At the DFT-r2SCAN level, W₂AlSi₃ (tungsten aluminum silicide) (P4mm) shows a mass density of 9.61 g/cm³, an energy above the lowest-energy combination of other phases of 11 meV atom⁻¹, a cohesive energy (E_coh) of 5.86 eV atom⁻¹ and an electronic density of states at the Fermi level N(EF) of 0.32 per eV per atom.
According to DFT-r2SCAN, the Sr-Rh-Zn-Sn compound Sr₂Rh₄ZnSn₃ (P-4m2) has a modulus of rigidity of 30.3 GPa, an E of 82.6 GPa, a Poisson ratio (ν) of 0.36, a mass density of 7.83 g/cm³, a bulk modulus under hydrostatic loading of 99.8 GPa and a universal anisotropy index A^U of 0.36.
According to DFT-r2SCAN, Pr₂Zn₃Ge₆ (praseodymium zinc germanide) (Cmcm) (remark: 4f levels left out) has a calculated energy band gap of 0.00 eV.
At the HISS+SOC level, barium nitride hydride (Ba₂NH) (P-3m1) (remark: without LO-TO splitting) shows an ω_max(Γ) of 716 cm^-1.
At the DFT-HSE06 level, In₃AlSb₄ (indium aluminum antimonide) (I-42m) shows a calculated energy band gap of 0.83 eV.
According to DFT-PBEsol, YSc2In3S6 (C2/m) has a lowest zone-center optical phonon frequency (negative if imaginary) of 17.54 cm^-1.
At the DFT-HSE06 level, La₃YbCu₂O₈ (lanthanum ytterbium copper oxide) (P4mm) shows a calculated energy band gap of 2.20 eV.
At the DFT-r2SCAN level, the (11-21) surface plane of Pr-Au-In compound PrAuIn (P-62m) (outermost layer half a layer of AuIn, subsurface Pr) shows a work function φ of 3.64 eV.
At the DFT-PBEsol level, the V-Mo compound V₂Mo₃ (R-3m) shows a lowest zone-center optical phonon frequency (negative if imaginary) of 211.1 cm^-1, a phonon-induced electrical resistivity parallel to the basal plane at 300 K of 6.306 micro-ohm cm, a phonon-induced electrical resistivity in the c direction at 300 K of 7.021 micro-ohm cm, an electron-phonon coupling constant λ of 0.274 and a mean free path le of conduction electrons at 300 K of 12.45 nm.
According to r2SCAN+rVV10 with HSE06 band edges, the v_{Cl} defect in Au(SeO₃)Cl (P-1) (2i site, fractional coordinates 0.27, 0.2, 0.43, in equilibrium with the competing phases the host would decompose into) (remark: further charges may be stable) has a defect formation energy of the +1 charge state for EF at the valence band edge of 0.42 eV and a defect formation energy of the 0 charge state for EF at the valence band edge of 1.33 eV.
According to DFT-r2SCAN, the Ba-Mg-Ag-Zn compound Ba₂MgAg₄Zn₃ (P-4m2) has a Ba 5d partial density of states at the Fermi level per eV per Ba atom of 0.78, an Ag 4d partial density of states at the Fermi level per eV per Ag atom of 0.030 and a Zn 3d partial density of states at the Fermi level per eV per Zn atom of 0.004.
At the CAM-B3LYP level, Dy2O3 (Ia-3) (on the r2SCAN structure) (remark: 4f levels left out) shows a calculated energy band gap of 8.60 eV. As measured, Dy2O3 (Ia-3) has a band gap of 5.0 eV.